Crystal	Method	Remark	Result
P-6m2 TaN(10-10)/Fm-3m Al(111) junction	r²SCAN+rVV10	-	work of separation W_sep 1.75 J/m²; shortest interatomic distance across the interface 1.90 Å; work function of TaN minus that of Al 1.37 eV
Cmcm TaB(010) on R-3 BaSnF6(10-10)	r²SCAN+rVV10	this method failed a lab check: work of separation	work of separation W_sep 2.52 J/m²
Pnma ZrGe(010)/Cm AlGa₃N₄(010) [wurtzite (11-20)] junction	r²SCAN+rVV10	this method failed a lab check: work of separation	work of separation W_sep 1.88 J/m²
P4/nmm SnO(001)/P4/nmm WO₃(001) junction	r²SCAN+rVV10	-	work of separation W_sep 0.578 J/m²; shortest interatomic distance across the interface 2.97 Å; interfacial dipole energy -2.27 eV
P-4m2 HgCdTe₂(001) [zincblende (100)]/I4/mmm Ca₄P₂O(001) junction	r²SCAN+rVV10	-	work of separation W_sep 0.796 J/m²; shortest interatomic distance across the interface 2.54 Å; interfacial dipole energy 1.52 eV
P-3m1 Ge₂As₂Te₅(0001)/R3m MoS₂(0001) junction	r²SCAN+rVV10	-	work of separation W_sep 0.288 J/m²; shortest interatomic distance across the interface 3.58 Å; interfacial dipole energy -0.148 eV
Cu(111)/SnO(001) (litharge structure) stack	r²SCAN+rVV10	this method failed a lab check: a work of adhesion's change between two substrates	work of separation W_sep 1.35 J/m²; adhesion energy Wad (capped at twice the metal's surface energy) 1.35 J/m²; contact angle θ 106 degrees
P2₁ Te₂O₅(001)/P6₃/mmc MoS₂(0001) junction	r²SCAN+rVV10	-	work of separation W_sep 0.23 J/m²; shortest interatomic distance across the interface 2.99 Å; interfacial dipole energy 0.02 eV
P6₃/mmc Cr₂AlC(0001)/P-3m1 AgScSe₂(10-10) junction	r²SCAN+rVV10	this method failed a lab check: work of separation	work of separation W_sep 2.47 J/m²
P-3m1 CaZn₂As₂(10-11)/P2₁/c HfO₂(10-1) junction	r²SCAN+rVV10	-	work of separation W_sep 1.11 J/m²; shortest interatomic distance across the interface 1.97 Å; interfacial dipole energy 0.487 eV
Pbcn CaNb₂O₆(100)/Fd-3m ZnGa₂O₄(111) junction	r²SCAN+rVV10	-	work of separation W_sep 2.57 J/m²; shortest interatomic distance across the interface 2.03 Å; interfacial dipole energy -3.07 eV
P6₃/mmc La(0001)/Im-3m W(111) junction	r²SCAN+rVV10	-	work of separation W_sep 3.30 J/m²; shortest interatomic distance across the interface 2.72 Å; work function of La minus that of W -0.94 eV
Ru(0001)/TaC(110) (rock salt structure) stack	r²SCAN+rVV10	-	work of separation W_sep 5.15 J/m²; adhesion energy Wad (capped at twice the metal's surface energy) 5.15 J/m²; contact angle θ 53.9 degrees; interfacial separation 2.04 Å
Sr(111)/ScB₂(10−11) (aluminium diboride structure) stack	r²SCAN+rVV10	-	work of separation W_sep 1.66 J/m²; adhesion energy Wad (capped at twice the metal's surface energy) 0.86 J/m²; contact angle θ 0 degrees; interfacial separation 2.46 Å
P6/mmm LaGa₂(10-11)/P6₃/mmc Ti₂AlC(0001) junction	r²SCAN+rVV10	-	work of separation W_sep 2.90 J/m²; shortest interatomic distance across the interface 2.57 Å; work function of LaGa₂ minus that of Ti₂AlC -1.13 eV
F-43m InAs(110)/P2₁/m ZrS₃(001) junction	r²SCAN+rVV10	-	work of separation W_sep 0.226 J/m²; shortest interatomic distance across the interface 2.29 Å; interfacial dipole energy -0.728 eV
I4/mmm Pt₂Si(101)/P-6m2 WC(10-10) junction, fit 3	r²SCAN+rVV10	-	work of separation W_sep 3.20 J/m²; shortest interatomic distance across the interface 2.07 Å; work function of Pt₂Si minus that of WC -0.517 eV
I-4 Cu2ZnGeTe4(001) on Imma Zn2SnO4(001) [spinel (100)]	r²SCAN+rVV10	-	work of separation W_sep 1.19 J/m²; shortest interatomic distance across the interface 1.78 Å; interfacial dipole energy 1.20 eV
Fm-3m Na2S(111) on R-3m NaLuS2(0001)	r²SCAN+rVV10	-	work of separation W_sep 0.634 J/m²; shortest interatomic distance across the interface 2.66 Å; interfacial dipole energy 1.11 eV
CoAl(110) on Al-ended Ti2AlN(0001) (211 MAX structure)	r²SCAN+rVV10	-	work of separation W_sep 3.56 J/m²; adhesion energy Wad (capped at twice the metal's surface energy) 3.56 J/m²; contact angle θ 70.7 degrees; interfacial separation 2.06 Å
Sr(001) on NbC(110) (rock salt structure)	r²SCAN+rVV10	-	work of separation W_sep 2.38 J/m²; adhesion energy Wad (capped at twice the metal's surface energy) 0.84 J/m²; contact angle θ 0 degrees; interfacial separation 2.01 Å
F-43m InSb(111)A/P4₁2₁2 TeO₂(100) junction, fit 2	r²SCAN+rVV10	-	work of separation W_sep 0.565 J/m²; shortest interatomic distance across the interface 2.21 Å; interfacial dipole energy 0.157 eV
Pnnm CaBr₂(010)/I-42d CuInSe₂(101) junction	r²SCAN+rVV10	-	work of separation W_sep 0.433 J/m²; shortest interatomic distance across the interface 2.77 Å; interfacial dipole energy 0.172 eV
C2/m Sc₂Si₂O₇(010)/R3m Sb₂TeSe₂(0001) junction	r²SCAN+rVV10	-	work of separation W_sep 0.39 J/m²; shortest interatomic distance across the interface 3.03 Å
P6₃/mmc WSe₂(0001)/Cmc2₁ Ag₂GeS₃(010) junction	r²SCAN+rVV10	-	work of separation W_sep 0.308 J/m²; shortest interatomic distance across the interface 3.27 Å; interfacial dipole energy -0.159 eV
Pmc21 ScAlN2(010) [wurtzite (10-10)] on R-3m B(01-12)	r²SCAN+rVV10	-	work of separation W_sep 2.99 J/m²; shortest interatomic distance across the interface 1.50 Å; interfacial dipole energy -2.68 eV
P-4m2 Si₃Ge(112) [diamond structure (110)]/P6₃/mmc MoS₂(0001) junction	r²SCAN+rVV10	-	work of separation W_sep 0.262 J/m²; shortest interatomic distance across the interface 2.47 Å; interfacial dipole energy -0.228 eV
Pnnm PtO2(110) on P21/c TaON(11-1)	r²SCAN+rVV10	-	work of separation W_sep 2.85 J/m²; shortest interatomic distance across the interface 1.99 Å; interfacial dipole energy 0.933 eV
P-6m2 WN(0001)/Pbca HfO₂(011) junction	r²SCAN+rVV10	this method failed a lab check: work of separation	work of separation W_sep 2.17 J/m²
P6₃/mmc MoTe₂(0001)/R-3c Al₂O₃(0001) junction	r²SCAN+rVV10	-	work of separation W_sep 0.462 J/m²; shortest interatomic distance across the interface 2.98 Å; interfacial dipole energy -0.383 eV
R32 Ni₃S₂(10-11)/R-3c LaCuO₃(01-12) junction	r²SCAN+rVV10	-	work of separation W_sep 2.09 J/m²; shortest interatomic distance across the interface 1.84 Å; work function of Ni₃S₂ minus that of LaCuO₃ -1.59 eV
Pnma Cr₃C₂(001)/P4/mmm BaNb₇O₉(001) junction	r²SCAN+rVV10	-	work of separation W_sep 1.98 J/m²; shortest interatomic distance across the interface 1.90 Å; work function of Cr₃C₂ minus that of BaNb₇O₉ 1.99 eV